r2SCAN+rVV10 run on monoclinic C16H10N4O4PbS2 in P2/c finished: mean Bader charge on lead atoms = 1.38 e, mean Bader charge on carbon atoms = 0.38 e, mean Bader charge on oxygen atoms = -1.25 e, mean Bader charge on nitrogen atoms = -1.33 e, mean Bader charge on hydrogen atoms = 0.25 e, mean Bader charge on sulfur atoms = 0.17 e
r2SCAN+rVV10 run on triclinic C26H38CuN4O8 in P1 finished: hole effective mass at 2° from the b axis = 41 m_e
r2SCAN run on orthorhombic Fe2Mn3Ni2RuZr4 in Amm2 finished: compression modulus = 132 GPa
r2SCAN run on GdZnTl in P63/mmc finished: shortest Zn–Tl distance = 2.72 angstrom, shortest Gd–Zn distance = 3.27 angstrom
r2SCAN shifted to the HSE06 gap run on tetragonal MgNOSc in P4/mmm finished: n_∞ = 2.34, optical dielectric constant = 5.49, 589 nm refractive index = 2.78, zero-frequency electronic birefringence Δn(0) = 0.389, birefringence at a wavelength of 589 nm = 0.926, direct absorption onset at α = 1 μm⁻¹ = 2.01 eV
r2SCAN run on hexagonal Ca5O14P3 in P63/m finished: density ρ = 3.24 g/cm^3
r2SCAN+D3(BJ) run on triclinic HfO12Sn3Zn4 in P-1 (remark: doubtful: it includes the strain energy of another functional's geometry) finished: E_form = -2.02 eV per atom
HSE06 run on Y6BiSb5 in C2/m finished: calculated band gap with SOC = 0.00 eV
r2SCAN run on orthorhombic potassium aurate (KAuO2) in Pmmm, at 600 K finished: lattice thermal conductivity along the a axis = 13 W/mK, lattice thermal conductivity along the b axis = 0.99 W/mK, LTC along the c-axis = 1.3 W/mK
r2SCAN+rVV10 run on Ti5Al2C3(0001)/FeSe2(010) interface finished: shortest interatomic distance across the interface = 2.38 angstrom, interface dipole Δ = -0.16 eV
r2SCAN run on tetragonal ordered SnAs0.8P0.2 in I4/mmm finished: elastic constant C11 = 128 GPa, elastic constant C12 = 62.5 GPa, elastic constant C13 = 30.0 GPa, elastic constant C33 = 161 GPa, elastic constant C44 = 33.8 GPa, elastic constant C66 = 64.7 GPa
r2SCAN+U run on rosiaite-type manganese antimonate finished: magnitude of the Sb quadrupole coupling constant = 77.8 MHz, Sb NQR frequency ν_NQR (highest line) = 23.3 MHz, oxygen electric field gradient (V_zz) = -10.7 ×10²¹ V/m², O-site field-gradient asymmetry parameter = 0.45, magnitude of the O quadrupole coupling constant = 6.59 MHz, O NQR frequency ν_NQR (highest line) = 1.91 MHz
r2SCAN run on YP3O9 in P21/m finished: electron mass 26° off the [101] direction = 0.55 m_e, m_e*[010] = 0.56 m_e, effective mass of electrons in the [10−1] direction = 0.59 m_e
r2SCAN+rVV10 run on Sr2GeS4 in Pnma finished: volume = 28.4 Å³ per atom
r2SCAN run on tetragonal neodymium oxytelluride (Nd2O2Te) in I4/mmm, at 300 K finished: median heat-carrier speed in the most thermally conductive direction = 1.8 km/s, median phonon lifetime (heat-carrying modes, κ_max direction) = 7.4 ps
r2SCAN + spin-orbit coupling run on FeIF3 in P21/c finished: m_orb(I) for M ∥ b = -0.002 Bohr magnetons